Ca$_{2}$CuAuSb$_{2}$ [Pm, No. 6] | DFT-r2SCAN | mean net atomic charge of Ca from Bader analysis 1.40 e | mean net atomic charge of Cu from Bader analysis -0.36 e | mean net atomic charge of Au from Bader analysis -1.00 e | mean net atomic charge of Sb from Bader analysis -0.72 e